Simulation summary

## D022-TiGa3 in I4/mmm
r2SCAN with the coupling to phonons results
electronic heat capacity coefficient γel (r2SCAN functional): 3.75 mJ/(mol K²)
experimental value: Sommerfeld coefficient = 3.6 mJ/(mol K²) (tetragonal)

## AlB2-type ScB2 in P6/mmm
r2SCAN with the coupling to phonons results
electronic heat capacity coefficient γel (r2SCAN functional): 2.62 mJ/(mol K²)
experimental value: Sommerfeld coefficient = 2.199 mJ/(mol K²)

## LaPt3Si (lanthanum platinum silicide) in P4mm, #99
r2SCAN with the coupling to phonons results
electronic heat capacity coefficient γel (r2SCAN functional): 11.64 mJ/(mol K²)
experimental value: Sommerfeld coefficient = 9 mJ/(mol K²) (specific heat)

## intermetallic LaGa2 in P6/mmm, #191
r2SCAN with the coupling to phonons results
electronic heat capacity coefficient γel (r2SCAN functional): 5.43 mJ/(mol K²)
experimental value: Sommerfeld coefficient = 5.1 mJ/(mol K²) (specific heat)